DFT results

compound & functional & remark & result \\
\hline
two-layer HgPSe₃ & r2SCAN+rVV10 & - & normal traction–separation stiffness 47.7 GPa/nm; shear stiffness 10.5 GPa/nm; vertical separation Δz from the lower layer's top atom to the upper layer's bottom atom 2.519 Å \\
two-layer V₂O₅ & r2SCAN+rVV10 & this method failed a lab check: normal stiffness & normal traction–separation stiffness 130.5 GPa/nm \\
two-layer V₂AgS₄ & r2SCAN+rVV10 & - & normal traction–separation stiffness 83.5 GPa/nm; shear stiffness 11.2 GPa/nm; vertical separation Δz from the lower layer's top atom to the upper layer's bottom atom 3.01 Å \\
two-layer NiPSe₃ & r2SCAN+rVV10 & - & normal traction–separation stiffness 52.5 GPa/nm; shear stiffness 11.6 GPa/nm; vertical separation Δz from the lower layer's top atom to the upper layer's bottom atom 3.426 Å \\